Simulation summary

MgZrPd2Sb2 [I-42d] by r²SCAN → first-order pressure coefficient of the electronic gap -1.5 meV/GPa, theoretical dE_g/d ln V 0.17 eV, theoretical direct-gap volume deformation potential a$_V$ 0.37 eV, bulk modulus (K) 108 GPa
Fe2S3 [P-31c] by PET-OMat-S (machine-learned potential) (remark: without LO-TO splitting) → ω$_{max}$(Γ) 357 cm⁻¹